Computed values

BaScS2F (space group P4/mmm, no. 123) by r²SCAN shifted to the HSE06 gap => real part of the refractive index at 589 nm with the electric field perpendicular to c 2.57, RI at 589 nm (along c) 2.09
MnSn3Br6Cl2 (space group C2/m) by r²SCAN+U+rVV10 shifted to the HSE06 gap => RI at 589 nm (32° from the c axis) 2.34, b-axis refractive index at 589 nm 2.37, refractive index n at 29° from [100] (λ = 589 nm) 2.50
KGaSn2F8 (space group P-1, no. 2) by r²SCAN shifted to the HSE06 gap => 589 nm refractive index along an indicatrix axis inclined at 33° to b 1.61, refractive index n at 12° from [100] (λ = 589 nm) 1.64, RI at 589 nm (49° from the c axis) 1.65
Er3NiGaS7 (space group P63, no. 173) by r²SCAN shifted to the HSE06 gap => real part of the refractive index at 589 nm with the electric field perpendicular to c 2.60, RI at 589 nm (along c) 2.68
Na2(BF4)F (space group I41/amd, no. 141) by r²SCAN shifted to the HSE06 gap => real part of the refractive index at 589 nm with the electric field perpendicular to c 1.30, RI at 589 nm (along c) 1.29
Sr2CoRhO5 (space group Cmc21, no. 36) by r²SCAN+U shifted to the HSE06 gap => refractive index along the a axis at 589 nm 2.78, b-axis refractive index at 589 nm 3.24, RI at 589 nm (along c) 2.53
Sb2Te3 (space group C2/m) by r²SCAN shifted to the HSE06 gap + spin-orbit coupling => b-axis refractive index at 589 nm 4.70, refractive index n at 28° from [100] (λ = 589 nm) 3.27, RI at 589 nm (33° from the c axis) 5.96; vs lab value: Sb2Te3 (trigonal, R-3m): refractive index = 9
Na6(AsF6)F6 (space group P-1) by r²SCAN shifted to the HSE06 gap => RI at 589 nm (43° from the c axis) 1.34, 589 nm refractive index along an indicatrix axis inclined at 44° to b 1.36, refractive index n at 46° from [100] (λ = 589 nm) 2.00